{"compound": "AgCd intermetallic", "space_group": "Pm-3m", "method": "PBEsol", "volume of the conventional unit cell [Å³]": 35.63, "number of atoms in the cell": 2, "volume per atom [Å³]": 17.82}
{"compound": "AgTaO3", "space_group": "C2/m", "method": "HSE06", "cell volume (40 atoms) [Å³]": 589.2}
{"compound": "lanthanum yttrium oxide La3YO", "space_group": "Pm-3m", "method": "r²SCAN", "conventional cell volume (5 atoms) [Å³]": 140.0}
{"compound": "TaSn3S4Te4", "space_group": "Pm", "method": "r2SCAN+D3(BJ)", "unit cell volume (12 atoms) [Å³]": 358.9, "volume per atom [Å³]": 29.91}
{"compound": "Ca3In intermetallic", "space_group": "Fm-3m", "method": "PBE", "unit cell volume (16 atoms) [Å³]": 523.2}
{"compound": "Mg4PdAu2 intermetallic", "space_group": "R-3m", "method": "PET-OMAD-S (machine-learned potential)", "volume of the unit cell (hexagonal axes, Z = 3) [Å³]": 385.8}
{"compound": "manganese palladium telluride MnPd8Te2", "space_group": "C2/m", "method": "r²SCAN", "conventional cell volume (22 atoms) [Å³]": 361.2}
{"compound": "ordered AlAs0.5Sb0.5", "space_group": "P-4m2", "method": "GAM", "volume of the conventional unit cell [Å³]": 109.4, "number of atoms in the cell": 4}
{"compound": "lithium manganese(III) oxide (LiMnO2)", "space_group": "Cmc2_1", "method": "r2SCAN+U+rVV10", "unit-cell volume (Z = 4) [Å³]": 158.6}
{"compound": "NbW2CN2", "space_group": "P-6m2", "method": "PET-OMAD-S (machine-learned potential)", "cell volume [Å³]": 62.11, "number of formula units Z": 1, "volume per atom [Å³]": 10.35}
{"compound": "strontium niobium oxide Sr4Nb5O15", "space_group": "C2/m", "method": "r²SCAN", "unit cell volume (48 atoms) [Å³]": 642.7}
{"compound": "CaTiAu2Ge", "space_group": "I-4m2", "method": "HSE06", "conventional cell volume [Å³]": 202.2, "number of formula units Z": 2}
{"compound": "calcium bismuth oxide CaBi2O4", "space_group": "R3m", "method": "CHGNet 0.3.0 (machine-learned potential)", "volume of the conventional unit cell (hexagonal axes, 42 atoms) [Å³]": 740.2}
{"compound": "La4Pt3Zn", "space_group": "Pmm2", "method": "PBEsol", "volume of the conventional unit cell [Å³]": 198.4, "number of formula units Z": 1}
{"compound": "CaMg3Al2 intermetallic", "space_group": "C2/m", "method": "r²SCAN", "cell volume V (Z = 4) [Å³]": 551.5}
{"compound": "ordered Hf1.5Zr0.5Sn", "space_group": "P-4m2", "method": "SCAN+rVV10", "conventional cell volume [Å³]": 130.4, "number of atoms in the cell": 6, "volume per atom [Å³]": 21.73}
{"compound": "V4SnC2Se", "space_group": "P-6m2", "method": "PET-MAD-S 1.6 (machine-learned potential)", "unit cell volume [Å³]": 102.8, "number of atoms in the cell": 8}
{"compound": "scandium indium gallium nitride Sc3In2GaN6", "space_group": "P3m1", "method": "r²SCAN", "unit cell volume (Z = 1) [Å³]": 171.1}
{"compound": "CuAlPt2F12", "space_group": "P-1", "method": "PBEsol", "cell volume [Å³]": 198.6, "number of atoms in the cell": 16}
{"compound": "strontium silver oxide SrAgO2", "space_group": "P4/mmm", "method": "PBEsol+D3(BJ)", "unit cell volume (4 atoms) [Å³]": 56.48}
{"compound": "palladium copper antimonide Pd2CuSb", "space_group": "P-6m2", "method": "PET-MAD-S 1.6 (machine-learned potential)", "volume of the conventional unit cell [Å³]": 72.25, "number of atoms in the cell": 4, "volume per atom [Å³]": 18.06}
{"compound": "LiNbFeSn intermetallic", "space_group": "F-43m", "method": "r²SCAN", "cell volume (Z = 4) [Å³]": 229.2}
{"compound": "lanthanum copper oxyselenide (LaCuOSe)", "space_group": "P4/nmm", "method": "PBEsol", "conventional cell volume (8 atoms) [Å³]": 139.4}
{"compound": "Ba6Sr2MgCa3 intermetallic", "space_group": "Imm2", "method": "PET-MAD-S 1.6 (machine-learned potential)", "unit cell volume [Å³]": 1260, "number of atoms in the cell": 24, "volume per atom [Å³]": 52.48}
{"compound": "tantalum nitride (TaN)", "space_group": "P6_3/mmc", "method": "PET-MAD-S 1.6 (machine-learned potential)", "volume of the unit cell (Z = 2) [Å³]": 42.48}
{"compound": "Sc4Ir2Tl", "space_group": "R-3m", "method": "PET-OMAD-S (machine-learned potential)", "volume of the unit cell (hexagonal axes, 21 atoms) [Å³]": 412.0}
{"compound": "FeCoAlGe", "space_group": "P4mm", "method": "r²SCAN", "volume of the unit cell [Å³]": 45.88, "number of formula units Z": 1, "volume per atom [Å³]": 11.47}
{"compound": "Ga4P3As", "space_group": "Pmm2", "method": "MACE-MPA-0 (machine-learned potential)", "volume of the unit cell [Å³]": 172.2, "number of formula units Z": 1, "volume per atom [Å³]": 21.52}
{"compound": "CuAlSi2P4", "space_group": "Pmn2_1", "method": "r²SCAN", "unit cell volume (16 atoms) [Å³]": 295.5}
{"compound": "potassium titanium ruthenium fluoride K2TiRuF6", "space_group": "Fm-3m", "method": "PBEsol", "remark": "doubtful", "cell volume [Å³]": 619.6, "number of atoms in the cell": 40}
{"compound": "Ni2AgAl2 intermetallic", "space_group": "R-3m", "method": "PET-OMat-S (machine-learned potential)", "unit-cell volume (hexagonal axes, Z = 3) [Å³]": 207.7, "volume per atom [Å³]": 13.85}
{"compound": "silver cadmium aluminum sulfide AgCd2AlS4", "space_group": "I-42m", "method": "r²SCAN", "cell volume V [Å³]": 372.3, "number of formula units Z": 2}